1. Zn2Lu (Imma): r²SCAN+rVV10 volume of the unit cell (12 atoms) 218.8 Å³
2. half-Heusler PtScSb (F-43m): DFT-r2SCAN cell volume V (Z = 4) 256.3 Å³, volume per atom 21.36 Å³
3. MnZnO2 (Pna21): DFT-r2SCAN unit cell volume 198.4 Å³, number of formula units Z 4, volume per atom 12.40 Å³
4. GdK3I3Br3 (R3): r²SCAN+rVV10 unit cell volume (hexagonal axes, Z = 3) 1244 Å³, volume per atom 41.47 Å³
5. BaCuO4 (P-1): DFT-r2SCAN conventional cell volume 171.6 Å³, number of atoms in the cell 12
6. SnCu3O5 (P1): HSE06+D3 volume of the unit cell (Z = 1) 99.00 Å³, volume per atom 11.00 Å³
7. BaMg3O4 (P4/nmm): DFT-r2SCAN unit cell volume (80 atoms) 1007 Å³, volume per atom 12.59 Å³
8. Ti2SiPTe2 (P-4m2): r²SCAN+D3(BJ) volume of the unit cell (Z = 1) 119.5 Å³, volume per atom 19.91 Å³
9. CuCo2NbTi (Ama2): GAM unit cell volume 553.1 Å³, number of atoms in the cell 40
10. Cu2MgSiTe3S (Cm): r²SCAN+rVV10 unit cell volume (16 atoms) 397.6 Å³
11. Ti3Ni2In3 (P-62m): DFT-r2SCAN unit-cell volume 134.0 Å³, number of formula units Z 1
12. Al2KH7 (P4/mmm): DFT-PBEsol volume of the conventional unit cell (10 atoms) 109.8 Å³, volume per atom 10.98 Å³
13. W3Ta2Ti (P2/m): EAM (force field) unit cell volume (6 atoms) 100.5 Å³
14. ZnCd7Te8 (F-43m): r²SCAN+rVV10 conventional cell volume 2159 Å³, number of formula units Z 4, volume per atom 33.73 Å³
15. Ra2SrTeO6 (Fm-3m): DFT-r2SCAN unit cell volume (Z = 4) 657.2 Å³
16. TeSe2 (P-3m1): r²SCAN+rVV10 volume of the unit cell (3 atoms) 82.29 Å³
17. Cs2TcCl6 (cesium hexachlorotechnetate) (Fm-3m): DFT-r2SCAN volume of the unit cell (Z = 4) 1111 Å³
18. Au3Mn2Mg (P4/mmm): DFT-HSE06 (remark: not the ground state) volume of the unit cell (Z = 1) 104.2 Å³
19. Hf4CO (P2/m): DFT-HSE06 unit cell volume (6 atoms) 95.27 Å³, volume per atom 15.88 Å³
20. ordered Mg0.5Zn0.5Se (P-4m2): WC cell volume 99.85 Å³, number of atoms in the cell 4
21. RbCl2F (P4/mmm): LAK unit-cell volume 105.5 Å³, number of atoms in the cell 4, volume per atom 26.39 Å³
22. Ir7Cr3 (C2/m): DFT-r2SCAN cell volume (20 atoms) 275.7 Å³
23. TlCu2Se2 (I4/mmm): DFT-PBEsol unit cell volume 202.0 Å³, number of formula units Z 2
24. C15H21N2P (P-1): r²SCAN+rVV10 cell volume 716.0 Å³, number of formula units Z 2
25. TaV (Cmmm): DFT-PBE cell volume 64.29 Å³, number of formula units Z 2, volume per atom 16.07 Å³
26. Ni12YB6 (R-3m): DFT-PBE unit cell volume (hexagonal axes) 572.3 Å³, number of formula units Z 3
27. CuCo4 (Cm): DFT-PBEsol unit cell volume 210.7 Å³, number of formula units Z 4
28. ScLaSe2 (R3m): DFT-r2SCAN unit cell volume (hexagonal axes) 293.3 Å³, number of atoms in the cell 12, volume per atom 24.44 Å³
29. Ag2CuAl3 (P-3m1): rSCAN conventional cell volume (Z = 1) 91.66 Å³
30. GaMnLa (P4/nmm): DFT-r2SCAN unit cell volume 141.8 Å³, number of formula units Z 2
31. InCu5 (P-62m): MACE-MPA-0 (machine-learned potential) volume of the unit cell (6 atoms) 81.73 Å³, volume per atom 13.62 Å³
32. PdPt2Ir3 (P-1): r²SCAN+rVV10 volume of the conventional unit cell (Z = 1) 86.97 Å³, volume per atom 14.49 Å³